Calculated properties

At the r2SCAN meta-GGA level, orthorhombic Ni3GeAs in Pmmn shows a nearest neighbours (Ni–As) of 2.30 Å and a nearest neighbours (Ni–Ge) of 2.31 Å.